Calculated properties

crystal	space group	method	remark	net magnetic moment [μB/formula unit]
C2Tl2V3Y3	#115	GGA-PBE	doubtful; another spin order may be lower	2.10
As2Sr2Zn	#59	HSE	-	0.00
GaNi2Sc	#225	r²SCAN	-	0.00
CoFe2Ni	#10	GGA-PBE	-	7.08
Rb2Sb2Te5	P-1	r²SCAN+rVV10	-	0.00
NiYZn4	#65	r²SCAN	-	0.00
C6H6Cl6FeO9Ru2	#2	optB88-vdW	-	4.00
Ca4Co3F14	#189	r²SCAN	another spin order may be lower	3.00
Ti2CoIr2CuAl2	P-4m2	r²SCAN	-	0.00
Cl6CsOs	#148	r²SCAN+rVV10	-	0.00
Ag3CoCu3Ru	#10	vdW-DF2	another spin order may be lower	1.90
Li2Ni2O5Ti	#5	PBE+U	-	0.00